According to r²SCAN, from the optical spectrum, NiRh3Si8 [Pm-3m] has a plasma energy of the free electrons of 4.27 eV. At the r²SCAN, from the optical spectrum level, TiAl3 [I4/mmm] shows a plasma energy of the free electrons of 3.34 eV.